Q: What does r²SCAN+rVV10 give for HfTa₅Mo₆ intermetallic (Immm, no. 71)?
A: The total magnetic moment per formula unit is 0.00 μB.

Q: What does r²SCAN give for Y₄Mg₅Zr intermetallic (P4/mmm, no. 123)?
A: The net moment is 0.58 μB/formula unit.

Task: estimate the r²SCAN+rVV10 result for the potassium indium plutonium chloride K₂InPuCl₈ (P2/m, no. 10).
Answer: magnetic moment per formula unit 5.00 μB

Task: estimate the PBEsol result for Co₃PtPd₂ intermetallic (C2/m, no. 12) (remark: another spin order may be lower).
Answer: total magnetic moment per formula unit 6.44 μB